Calculated properties

formula	space group	theory	result
K2CoSi3O8	#1	r²SCAN+U	energy above hull 0.0 meV/atom; density 2.86 g/cm³
AuSb4Te7	#164	r²SCAN+rVV10	interband ε2 (0.5 eV) 32; interband ε2 (0.75 eV) 32; interband ε2 (1 eV) 29; interband ε2 (1.25 eV) 41; interband ε2 (1.5 eV) 53; interband ε2 (2 eV) 44